Dy4P3 in R-3m, (01-18) surface by r²SCAN -> surface energy 0.86 J/m2
Ba3Nb2S7 in I4/mmm, (110) surface by r²SCAN -> surface energy 0.53 J/m2
Mg3Gd2Si3O12 in I4_1/acd, (001) facet by r²SCAN (remark: may be polar) -> surface energy 1.58 J/m2
Fe8Al2Si in C2/m, (001) surface, 10.6 Å film by HSE (remark: doubtful: it includes the strain energy of another functional's geometry) -> surface energy 1.82 J/m2
Ba7Al4Sb9 in Pmmn, (001) surface, ending in Sb over Ba, Ba2Sb4, 2 Al and 2 Al by r2SCAN+rVV10 -> surface energy 0.56 J/m2
CdCu2O4 in I4_1/a, (110) facet by r2SCAN+U+rVV10 (remark: may be polar) -> surface energy 1.72 J/m2
CoWNb2B3 in Cmcm, (023) facet by r²SCAN -> surface energy 3.52 J/m2
InMg2SbN4 in Pmn2_1, (010) facet by r²SCAN -> surface energy 1.21 J/m2
Cs2GeCl4 in Fmm2, (110) facet by r2SCAN+rVV10 -> surface energy 0.20 J/m2
SnZr8 in I4/mmm, (110) facet, 6.8 Å thick film by HISS (remark: doubtful: it includes the strain energy of another functional's geometry) -> surface energy 1.84 J/m2
Cu3Ge2Nb2O12 in C2/m, (100) surface by r2SCAN+U -> surface energy 1.02 J/m2
Al3NiY3Si2 in P-62m, (21-30) facet, without spin polarization by r²SCAN -> surface energy 1.36 J/m2
ilmenite-type MgGeO3 in R-3, (11-26) surface by r²SCAN -> surface energy 1.41 J/m2
ordered Ga0.25Al0.75As0.25Sb0.75 in P3m1, (11-20) facet, 4.3 Å thick film by MACE-MPA-0 (machine-learned potential) -> surface energy 0.43 J/m2
CeS2 in P4/nmm, (100) facet, 4.0 Å thick film by r2SCAN+SOC (remark: doubtful: it includes the strain energy of another functional's geometry) -> surface energy 0.12 J/m2
Tb5Te6 in C2/m, (101) facet by r2SCAN+rVV10 -> surface energy 0.57 J/m2
Zr4C2ON in R-3m, (01-18) facet by r²SCAN -> surface energy 1.62 J/m2
Na2ZnS2 in Ibam, (110) surface, ending in Na over S by r²SCAN -> surface energy 0.48 J/m2
NiTh(BO3)2 in R-3, (0001) surface by r2SCAN+U -> surface energy 1.02 J/m2
GaMn2Na2Te5 in C2, (100) facet by r²SCAN -> surface energy 0.22 J/m2
ordered Mg0.2Zn0.8O in Cmc2_1, (310) facet by r²SCAN -> surface energy 1.24 J/m2
Be4Hg14GdLiSe20 in P1, (10-1) facet by r2SCAN+rVV10 -> surface energy 0.41 J/m2
CuTaO3 in R-3c, (10-11) surface by r²SCAN -> surface energy 0.90 J/m2
CuAsS2 in Pnma, (015) surface by r2SCAN+rVV10 -> surface energy 0.39 J/m2